First-principles data

Mo1 Pt2 in I4/mmm | DFT (PBEsol) | volume of the conventional unit cell: 91.34 Å³ | number of formula units Z: 2 | volume per atom: 15.22 Å³
PdNi2Ga in P4/mmm | r²SCAN+rVV10 | volume of the conventional unit cell: 48.86 Å³ | number of atoms in the cell: 4